Formula, Space group, Functional, Remark, Result
Ni2CuAs3, P6_3/mcm, DFT-PBEsol, -, volume of the conventional unit cell (12 atoms) 173.0 Å³
TaTiWMo5, P4_2/mmc, EAM (force field), -, cell volume (16 atoms) 257.7 Å³
LaYCu2As4, P4mm, DFT-r2SCAN, -, volume of the conventional unit cell 158.3 Å³; number of atoms in the cell 8
Zr3Ti2VNi2, C2, SG4, -, cell volume V (Z = 2) 261.2 Å³
AuCoAs2, P-3m1, PET-MAD-S 1.6 (machine-learned potential), -, conventional cell volume 66.65 Å³; number of formula units Z 1
Na2Y2PoSe3, R3m, r2SCAN+rVV10, -, "unit-cell volume (hexagonal axes, 48 atoms) 1304 Å³; volume per atom 27.17 Å³"
TiSi3C4, R3m, DFT-PBEsol, -, "cell volume V (hexagonal axes, Z = 3) 262.7 Å³"
Sr2ZrRuO6, P4/mmm, DFT-PBEsol, not the ground state, cell volume (Z = 1) 130.6 Å³
cuprous aluminum tetrabromide (CuAlBr4), P-42c, r2SCAN+rVV10, -, unit-cell volume (12 atoms) 333.6 Å³; volume per atom 27.80 Å³
SrCaAg2Cu2Si4, C222, DFT-PBEsol, -, unit cell volume 354.4 Å³; number of formula units Z 2
YPdZn4, R3m, SG4, -, unit cell volume (hexagonal axes) 293.4 Å³; number of atoms in the cell 18
Cs3Ag(CN)2, P-3m1, DFT-r2SCAN, -, cell volume V 239.4 Å³; number of formula units Z 1
PdNiCuGa, I-4m2, rMS-RPBEl, -, unit cell volume (Z = 2) 101.1 Å³
LiMgBO3, Cm, DFT-r2SCAN, -, cell volume V (Z = 2) 112.8 Å³
TlBi3In7SbS18, Pm, HSE06+D3, -, conventional cell volume 677.4 Å³; number of atoms in the cell 30
Cs3Ta14W8Sn2Sb4, C2/m, r2SCAN+rVV10, -, cell volume 1407 Å³; number of formula units Z 2
In4NAsSb2, R3m, MACE-MPA-0 (machine-learned potential), -, volume of the unit cell (hexagonal axes) 697.2 Å³; number of formula units Z 3
fluorite-type lutetium dihydride, -, rev-vdW-DF2, -, volume of the conventional unit cell 123.1 Å³; number of atoms in the cell 12
hcp Gd, P63/mmc, optB88-vdW, -, conventional cell volume 63.76 Å³; number of atoms in the cell 2
Ta2Se3, P21/m, DFT-HSE06, -, unit cell volume 199.5 Å³; number of atoms in the cell 10; volume per atom 19.95 Å³
1T-ZrTe2, P-3m1, r2SCAN+D4, -, unit cell volume 94.62 Å³; number of formula units Z 1; volume per atom 31.54 Å³
NbPt2, I4/mmm, MACE-MPA-0 (machine-learned potential), -, unit cell volume (6 atoms) 100.3 Å³; volume per atom 16.72 Å³
β-gallia, C2/m, DFT-r2SCAN, -, cell volume 210.0 Å³; number of formula units Z 4; volume per atom 10.50 Å³
Cd6SeSTe4, P3, DFT (LDA), -, cell volume (12 atoms) 359.8 Å³; volume per atom 29.98 Å³